Calculated properties

When HfZrTiSe6 (space group P312) is calculated with PBEsol+DMFT, the largest paramagnetic-state d-shell local moment at long times is 0.000 Bohr magnetons and the maximum instantaneous local moment of a d shell is 1.449 Bohr magnetons.

We ran PBEsol+DMFT on Fe2Pt7 (space group P-31m) (+1.5% uniaxial strain along [0001]) and found that its largest paramagnetic-state d-shell local moment at long times is 2.826 Bohr magnetons and its maximum instantaneous local moment of a d shell is 2.978 Bohr magnetons.

We ran PBEsol+DMFT on MoIr3 (space group P63/mmc) and found that its largest paramagnetic-state d-shell local moment at long times is 0.064 Bohr magnetons, its maximum instantaneous local moment of a d shell is 1.756 Bohr magnetons and its quasiparticle mass renormalisation is 1.034.

We ran PBEsol+DMFT on V2Ta4C3N3 (space group P3m1) and found that its largest paramagnetic-state d-shell local moment at long times is 0.268 Bohr magnetons, its maximum instantaneous local moment of a d shell is 1.754 Bohr magnetons and its quasiparticle mass renormalisation is 1.132.

We ran PBEsol+DMFT on Mo3TaC2N2 (space group R-3m) (on the lattice of Zr3TaC2N2) and found that its largest paramagnetic-state d-shell local moment at long times is 0.561 Bohr magnetons, its maximum instantaneous local moment of a d shell is 1.869 Bohr magnetons and its quasiparticle mass renormalisation is 1.319.

We ran PBEsol+DMFT on CoRhAl5 (space group R3m) and found that its largest paramagnetic-state d-shell local moment at long times is 0.331 Bohr magnetons, its maximum instantaneous local moment of a d shell is 1.374 Bohr magnetons and its quasiparticle mass renormalisation is 1.446.

We ran PBEsol+DMFT on Co7Ag (space group Fm-3m) (on the lattice of Rh7Ag) and found that its largest paramagnetic-state d-shell local moment at long times is 1.895 Bohr magnetons and its maximum instantaneous local moment of a d shell is 1.994 Bohr magnetons.

We ran PBEsol+DMFT on TiTaNbRu3 (space group P4mm) and found that its largest paramagnetic-state d-shell local moment at long times is 0.146 Bohr magnetons, its maximum instantaneous local moment of a d shell is 1.742 Bohr magnetons and its quasiparticle mass renormalisation is 1.148.

When RhNiPd4 (space group Amm2) is calculated with PBEsol+DMFT, the largest paramagnetic-state d-shell local moment at long times is 0.780 Bohr magnetons and the maximum instantaneous local moment of a d shell is 1.334 Bohr magnetons.

We ran PBEsol+DMFT on NiAgCu4 (space group P-3m1) and found that its largest paramagnetic-state d-shell local moment at long times is 0.251 Bohr magnetons, its maximum instantaneous local moment of a d shell is 1.010 Bohr magnetons and its quasiparticle mass renormalisation is 1.608.

When Sc2TiN3 (space group Cmcm) is calculated with PBEsol+DMFT, the largest paramagnetic-state d-shell local moment at long times is 0.094 Bohr magnetons, the maximum instantaneous local moment of a d shell is 1.378 Bohr magnetons and the quasiparticle mass renormalisation is 1.126.

When ordered CrSCl0.5I0.5 (space group Pmm2) is calculated with PBEsol+DMFT, the largest paramagnetic-state d-shell local moment at long times is 3.149 Bohr magnetons and the maximum instantaneous local moment of a d shell is 3.360 Bohr magnetons.